First-principles data

* Co(0001)/ZnF₂(110) (rutile type) interface: r2SCAN+rVV10 (remark: this method failed a lab check: a work of adhesion's change between two substrates) interfacial cleavage energy 0.80 J m⁻², work of adhesion (lesser of the work of separation and twice the metal surface energy) 0.80 J m⁻², equilibrium contact angle 133 degrees